Calculated properties

ordered Sn1.5Si1.5N4 [R-3m] by DFT-PBEsol => ε_s 15.4
KYGeS4 [P21] by r²SCAN and r²SCAN+rVV10 => ε_s 9.4
K4SnSb2F14 [P-1] by DFT-r2SCAN => ε_s 7.5
Ag4P2S7 [C2/c] by DFT-r2SCAN => ε_s 9.8
MgZn5S2Se4 [Cm], -0.5% uniaxial strain along [001] by DFT-r2SCAN => ε_s 8.6
GaAl2As2Sb [I-4m2] by DFT-PBEsol (remark: doubtful) => ε_s 14.3
LiAgScAlS4 [I-4] by DFT-PBEsol => ε_s 8.3
Sc3BiAs4O16 [P2] by DFT-r2SCAN => ε_s 23.0